Q: What does r2SCAN+rVV10 give for Th2Co2In (P4/mbm)?
A: The volume of the unit cell (Z = 2) is 204.7 Å³.

Q: What does DFT-r2SCAN give for MgTi2C (magnesium titanium carbide) (R3m, rhombohedral)?
A: The volume of the unit cell (hexagonal axes) is 185.6 Å³ and the number of formula units Z is 3.

Q: What does rSCAN give for pyrochlore-type Sc2Si2O7?
A: The cell volume (88 atoms) is 800.6 Å³.

Q: What does PET-MAD-S 1.6 (machine-learned potential) give for Ge2BiSbTe5 (Cm, monoclinic)?
A: The cell volume V is 590.7 Å³ and the number of formula units Z is 2.